Q: What does DFT-r2SCAN give for RbNpF6 (space group R-3)?
A: The site-projected magnetic moment of Np is 1.77 μ_B.

Q: What does r2SCAN+rVV10 give for C18H18N4O8S2Zn (space group P-1)?
A: The bulk elastic modulus is 26 GPa.

Q: What does DFT-r2SCAN give for YRh4ZnGa2 (space group P4/mmm)?
A: The lightness (L*) is 77, the a* value is -4, the b* (CIELAB color) is 6 and the chroma C* is 7.

Task: estimate the r2SCAN+DMFT at 600 K with a fixed double counting result for Co2TiSi (space group Fm-3m) (double counting: fixed, bands: r2scan, kelvin: 600).
Answer: spectral weight on magnetic ions normalised to the total at the poorer edge of the DMFT energy gap, assigned 0 if there is no gap or a broad band sets it 0.00 %

Q: What does r2SCAN+rVV10 give for a hexagonal PtSb(10-10)/cubic La2O3(110) junction (remark: this method failed a lab check: work of separation)?
A: The separation work is 1.11 J m⁻².

Task: estimate the DFT-r2SCAN result for NbW2Mo5 (space group I4/mmm).
Answer: cell length a 6.343 Å, c-axis length 6.341 Å, volumetric mass density 12.24 g cm⁻³ and mean distance to the closest neighbouring atom 2.746 Å

Task: estimate the DFT-r2SCAN result for Ce2CoRu (space group Pmmn).
Answer: density of states at the Fermi energy 0.92 per eV per atom

Q: What does r2SCAN+rVV10 shifted to the HSE06 gap give for CaAuScTe3 (space group P2_1/m)?
A: The calculated absorption threshold measured from the band-gap energy is 0.10 eV, the energy at which direct absorption first reaches 10 per micrometre is 1.93 eV, the direct absorption coefficient at 589 nm is 15 per μm and the ideal PCE at 0.5 μm absorber thickness (direct transitions only) is 13.1 %.

Q: What does r2SCAN shifted to the HSE06 gap give for Ag4PbP10 (space group R3m)?
A: The calculated absorption threshold measured from the band-gap energy is 1.01 eV, the energy at which direct absorption first reaches 10 per micrometre is 2.13 eV, the direct absorption coefficient at 589 nm is 8.2 per μm and the ideal PCE at 0.5 μm absorber thickness (direct transitions only) is 9.1 %.

Q: What does DFT-r2SCAN give for the 6H-perovskite Ba3MgRu2O9(0001) surface (top layer a half-occupied layer of Mg, then 3 O, from the bulk band edges)?
A: The VBM depth below vacuum is 4.0 eV.

Q: What does DFT-HSE06 give for KTc(PO4)2 (space group R-3)?
A: The calculated band-gap energy is 1.1 eV.

Task: estimate the DFT-r2SCAN result for YZrIr (space group Pnma).
Answer: lightness (L*) 72, a* value 5, b* (CIELAB color) 2 and chroma C* 5

Task: estimate the DFT-r2SCAN result for SrAg2GaGe (space group Imm2).
Answer: ε″ (interband, 0.5 eV) 16, ε″ (interband, 0.75 eV) 20, ε″ (interband, 1 eV) 17, ε″ (interband, 1.25 eV) 13, ε″ (interband, 1.5 eV) 17 and ε″ (interband, 2 eV) 21

Task: estimate the DFT-r2SCAN result for B2 WMo (space group Pm-3m).
Answer: vibrational Helmholtz energy A_vib at 50 K 34 meV per atom, vibrational Helmholtz energy A_vib at 100 K 31 meV per atom, vibrational Helmholtz energy A_vib at 200 K 16 meV per atom, vibrational Helmholtz energy A_vib at 298 K -11 meV per atom, vibrational Helmholtz energy A_vib at 600 K -134 meV per atom and vibrational Helmholtz energy A_vib at 1000 K -356 meV per atom

Task: estimate the r2SCAN+rVV10 result for K2TlCuBr4 (space group Cmcm).
Answer: dNN(Cu–Br) 2.46 Å, dNN(K–Br) 3.10 Å and dNN(Tl–Br) 3.34 Å

Q: What does DFT-r2SCAN give for a Ge–O defect pair (Ge_Zr–O_i) in baddeleyite (zirconium dioxide)?
A: The metastable E(−/0) - E_VBM is 2.17 eV, the metastable E(2−/−) - E_VBM is 1.18 eV, the metastable E(3−/2−) - E_VBM is 3.77 eV and the metastable E(4−/3−) - E_VBM is 2.83 eV.